Simulation summary

Crystal	Space group	Method	Result
tetragonal Al$_{2}$RuLa$_{3}$O$_{9}$	P4/mmm, No. 123	GGA-PBEsol	cell volume V (Z = 1) 167.9 Å³
orthorhombic Pb$_{2}$OF$_{2}$	Cmme, No. 67	r2SCAN meta-GGA	cell volume V (20 atoms) 394.2 Å³
monoclinic PbSi$_{3}$C$_{2}$Ge$_{2}$	Pm, No. 6	GGA-PBE	unit cell volume 136.1 Å³; number of atoms in the cell 8
tetragonal CaBa$_{3}$H$_{4}$N$_{4}$	I4mm, No. 107	GGA-PBEsol	volume of the unit cell (24 atoms) 373.8 Å³